Compound & Space group & System & Functional & Remark & Result \\
\hline
Y5SiSe5 & C2/m & (010) surface, 8.5 Å film & DFT-HSE06 & - & E$_{vac}$ − E$_{F}$ 3.19 eV \\
Ca$_{2}$SSe & P4/mmm, #123 & - & BLYP+D3(BJ) & - & theoretical band gap 2.37 eV \\
hexagonal Co (10-11)/Si$_{2}$CN$_{4}$ (100) interface & - & - & r2SCAN+rVV10 with HSE06 band edges & this method failed a lab check: a barrier's change between two metals on one substrate & n-type Schottky barrier height 3.23 eV; p-type Schottky barrier height 2.53 eV \\
La6Ag2Zn & P-3m1 & - & DFT-r2SCAN & - & free-carrier plasma frequency 3.03 eV; rms band velocity at the Fermi level 3.42 ×10⁵ m/s; interconnect figure of merit ρλ 19.7 ×10⁻¹⁶ Ω m²; plasma frequency along the direction where it is lowest 2.77 eV; Drude plasma energy (maximum over directions) 3.16 eV; ρλ along the most favorable axis 18.1 ×10⁻¹⁶ Ω m² \\
Ba$_{3}$SeS$_{2}$ & P-3m1, #164 & hole transport & r2SCAN with spin–orbit coupling & - & (PF/τ)_max (300 K, abs(S) ≥ 100 μV/K) 17 ×10¹⁰ W/(m K² s) \\
Ba3Sr7 & Amm2 & - & DFT-r2SCAN & - & Fermi-level DOS projected onto Ba 5d orbitals (per eV per Ba atom) 0.47; Fermi-level DOS projected onto Sr 4d orbitals (per eV per Sr atom) 0.42 \\
AgV$_{2}$Br$_{6}$ & P-31m, #162 & - & r2SCAN+U+rVV10 & - & free-carrier plasma frequency 0.55 eV; rms band velocity at the Fermi level 0.88 ×10⁵ m/s; interconnect figure of merit ρλ 162 ×10⁻¹⁶ Ω m²; plasma frequency along the direction where it is lowest 0.35 eV; Drude plasma energy (maximum over directions) 0.62 eV; ρλ along the most favorable axis 129 ×10⁻¹⁶ Ω m² \\
Zn$_{2}$Al$_{2}$S$_{2}$Se$_{3}$ & P-3m1, #164 & - & HSE06+D3 & - & min. optical phonon freq. at Γ (imag. as negative) -40.62 cm⁻¹ \\
BaTiS$_{3}$ & P2$_{1}$/m, #11 & - & r2SCAN+rVV10 & - & effective mass of holes in the b direction 0.41 m₀; hole band mass in a direction inclined at 8° to [100] 0.94 m₀; effective hole mass along a direction tilted 8° from the normal to the a–b plane 2.8 m₀ \\
BaSrO$_{2}$ & P4/mmm, #123 & - & DFT-PBEsol & - & volume per atom 18.9 Å3/atom \\
amorphous As47Ge13Se40 & - & - & r2SCAN+rVV10 & a learned potential made the glass & harmonic specific heat at 500 K 0.321 kJ/(kg K); harmonic specific heat at 600 K 0.323 kJ/(kg K) \\
amorphous Ge$_{11}$Si$_{5}$Te$_{68}$Se$_{16}$ & - & - & r2SCAN+rVV10 & a learned potential made the glass & material density 5.171 g/cm3; E 17.916 GPa; CN_avg 2.407; average nearest-neighbor bond length 2.637 angstrom; formation energy 0.006 eV atom⁻¹ \\